Computed values

HSE06 predicts that HfTiNi2SiGe [Cm] has a mixing energy relative to HfTiNi2Si2 and HfTiNi2Ge2 in the R3m structure of -0.250 meV per atom.